Calculated properties

At the GGA-PBEsol level, Ta6Nb6PdPt3 in R3 shows a cell volume V (hexagonal axes) of 810.4 Å³ and a number of formula units Z of 3.